First-principles data

compound & space group & theory & extinction coefficient k of the film at 633 nm & n$_{film}$(633 nm) \\
\hline
triclinic Bi4 Na2 O7 & P$\bar{1}$ & r2SCAN+rVV10 with the gap of HSE06, with independent particles & 0.00 & 2.22 \\